DFT results

At the r2SCAN level, 3R-TaS2 (space group R3m) shows a plasma frequency along a of 3.64 eV, a plasma frequency along b of 3.64 eV and a plasma frequency along c of 0.56 eV.